First-principles data

MgFeIr in Imma, No. 74, moments aligned in the same direction by BEEF-vdW → net moment 0.72 μB/atom
Yb2CdSe4 in Fd-3m, No. 227 by r2SCAN+rVV10 → net moment 0.00 μB/atom
Li4ZrRuO6 in C2, No. 5 by DFT-r2SCAN → net moment 0.00 μB/atom
CuO (copper(II) oxide) in P4_2/m, No. 84 by DFT-HSE06 → net moment 0.00 μB/atom
SrCoCu2O4 in P4/mmm, No. 123 by mTASK → net moment 0.42 μB/atom
ScMnAsO in P4/nmm, No. 129, under biaxial strain of +1% in the (001) plane by DFT-PBEsol → net moment 0.39 μB/atom
Co3Ni in R-3m, No. 166 by DFT-r2SCAN → net moment 1.55 μB/atom
Y2FePt3Si4 in P-4m2 by DFT-r2SCAN → net moment 0.00 μB/atom
CuCd16Sn15As24P8 in P1, No. 1 by r2SCAN+rVV10 → net moment 0.00 μB/atom
Rb2Cu2PuSe4 in C2/m by r2SCAN+rVV10 → net moment 0.00 μB/atom
MnZr(BO3)2 in R-3, No. 148 by r2SCAN+U → net moment 0.00 μB/atom
Cr5Mn in Cmmm, No. 65 by DFT-r2SCAN → net moment 0.00 μB/atom